Computed values

compound & symmetry & theory & result \\
\hline
triclinic HgCu₂SiS₂Se₂ & P1 & r²SCAN & cell volume (8 atoms) 166.5 Å³ \\
cubic Pb₂Rh & Fm3̄m & PET-OMat-S (machine-learned potential) & volume of the conventional unit cell (12 atoms) 300.7 Å³ \\
rhombohedral FeLa₂KO₆ & R3̄ & HSE06 & cell volume (hexagonal axes) 429.1 Å³; number of atoms in the cell 30 \\
Tb2DyYN4 & P2/m & r²SCAN & unit cell volume 118.3 Å³; number of atoms in the cell 8 \\
rhombohedral Cs₂SrC₂O₆ & R3̄m & r²SCAN & unit-cell volume (hexagonal axes) 574.9 Å³; number of formula units Z 3; volume per atom 17.42 Å³ \\
Ba2CuO4 & I4/mmm & r²SCAN & conventional cell volume (14 atoms) 207.6 Å³; volume per atom 14.83 Å³ \\
trigonal InPr₈Cs₂₄Sb₁₅O₄₈ & P3m1 & r²SCAN & unit cell volume (96 atoms) 2258 Å³ \\
monoclinic Al₂InNAs₂ & Cm & LDA & volume of the unit cell 225.6 Å³; number of formula units Z 2 \\